* monoclinic TiSnSe₄ (C2/m, no. 12): PBE+D3(BJ) unit cell volume 279.3 Å³, number of formula units Z 2, volume per atom 23.27 Å³
* cubic BaZrO3 (Pm-3m): optB88-vdW unit cell volume 76.11 Å³, number of atoms in the cell 5
* Rb2Hg4ScAlTe8 (P222): DFT-r2SCAN unit cell volume (Z = 1) 625.7 Å³
* cubic GeSi₇ (P4̄3m, no. 215): GFN1-xTB (tight binding) volume of the unit cell 178.3 Å³, number of atoms in the cell 8